Simulation summary

Cs3MoF8 in Cmc21 / r²SCAN+U / other spins edge below the valence band top: 0.65 eV / other spins edge above the conduction band bottom: 0.63 eV